Calculated properties

According to r2SCAN with HSE06 band edges, Ag substituting for Ti in rutile TiO₂ (at the defect's most favorable μ limit) has a defect formation energy E^f for a mid-gap Fermi level of 2.70 eV.

According to r2SCAN0, monteponite (CdO) has a calculated direct band gap of 3.47 eV. Experiment gives it a smallest direct gap of 2.3 eV (rock salt).

According to LDA+U, TbPo [Fm3̄m] has a magnetization M of 2.86 Bohr magnetons per atom.

At the r2SCAN level, Au₁₁BaSi [C2/m] shows a real part of the relative permittivity at 633 nm of -12 and an imaginary dielectric function ε2(633 nm) of 16.

At the r2SCAN level, BaGe₆ [Cmcm] shows an average interband contribution to Im(ε) in the 800–2500 nm range of 11.

According to r2SCAN, RuBaSbO₆ [P312] (at T = 600 K) has a median group velocity of heat-carrying phonons along the direction of lowest thermal conductivity of 1.6 km/s and a median relaxation time of heat-carrying phonons along the lowest-κ direction of 6.0 ps.

According to WC, AgLaPbSeTe₂ [Cmcm] (remark: doubtful: it includes the strain energy of another functional's geometry) has an E_form of -0.86 eV per atom.

At the PBEsol+DMFT at 600 K with no U on the anions, paramagnetic level, Mn₂Mg₃O₅ [R3̄m] (double counting: following, bands: pbesol, kelvin: 600) shows a calculated paramagnetic-phase band gap from dynamical mean-field theory of 2.4 eV, a largest long-lived local moment of the paramagnet along a single axis from dynamical mean-field theory of 4.79 μB and a highest DMFT-calculated instantaneous local moment along the quantization axis of 4.81 μB.

At the r2SCAN level, AlNiFeMn [F4̄3m] shows a μ_Mn of 3.10 μB and a μ_Al of -0.06 μB.

At the r2SCAN+U level, V2O3(OH) [Pm] shows a DOS effective mass md* of the conduction band of 1.4 m_e, an effective DOS Nc (T = 300 K) of 4.3e+19 cm^-3, a separation between the lowest conduction band and the next one of the same spin of 0.38 eV, an opposite-spin CB edge relative to the overall CB minimum of 1.19 eV, a hole effective mass mp* of 4.8 m_e and a mdh* of 5.6 m_e.

At the HISS level, TiSe [P63/mmc] shows a N(E) within ~0.4 eV of EF of 0.373 states/eV per atom.

According to MACE-MPA-0 (machine-learned potential), CuGdO₂ [P6₃/mmc] (biaxially strained by -2% in the (0001) plane) has a lowest zone-centre optic mode frequency (negative when imaginary) of 32.17 1/cm.